Simulation summary

Task: estimate the r2SCAN result for calcium nickel rhodium germanide (Ca<sub>2</sub>Ni<sub>3</sub>RhGe<sub>4</sub>) [P-4m2].
Answer: worst-axis ρ<sub>0λ</sub> 38.3 ×10⁻¹⁶ Ω m²

Q: What does r2SCAN+rVV10 give for barium tin antimonide (BaSnSb<sub>2</sub>) [I4/mcm]?
A: The width of the hyperbolic frequency range is 0.00 eV and the average interband ε₂ between 800 and 2500 nm is 4.2.

Task: estimate the MACE-MPA-0+D3(BJ) (machine-learned potential) result for the (100) surface of copper bismuth sulfide (CuBiS<sub>2</sub>) [Fdd2] (7.6 Å film).
Answer: surface energy per unit area 0.48 J m⁻²

Q: What does r2SCAN give for ScHoO<sub>2</sub>Se [P2<sub>1</sub>/m]?
A: The ΔH<sub>f</sub> is -3.36 eV per atom.

Task: estimate the r2SCAN result for intermetallic Np<sub>2</sub>Pd<sub>2</sub>In [P4/mbm].
Answer: magnitude of e²qQ/h at the In site 112 MHz and highest nuclear quadrupole resonance frequency of indium 18.5 MHz

Q: What does r2SCAN+rVV10 give for CoCs<sub>5</sub>O<sub>2</sub>Te [P4/mmm]?
A: The electron effective mass is 0.95 m_0.

Q: What does Boltzmann equation in r2SCAN+U give for majindeite (Mo<sub>3</sub>Mg<sub>2</sub>O<sub>8</sub>) (temperature: 300)?
A: The average κ<sub>lat</sub> (r2SCAN+U, 300 K) is 18.6 W/(m K), the smallest principal value of the lattice thermal conductivity tensor at room temperature from the Boltzmann transport equation with r²SCAN+U is 11.78 W/(m K), the ratio of maximum to minimum directional lattice thermal conductivity at room temperature from the Boltzmann transport equation with r2SCAN+U is 1.87, the mean phonon Γ/ω at room temperature (r2SCAN+U BTE) is 0.81 % and the relative contribution of phonon coherences to the lattice thermal conductivity at room temperature (BTE, r2SCAN+U) is 2.01 %.

Task: estimate the r2SCAN result for intermetallic TiMnCoPt [Pmmm].
Answer: shortest Mn–Co distance 2.65 angstrom and shortest Ti–Pt distance 2.65 angstrom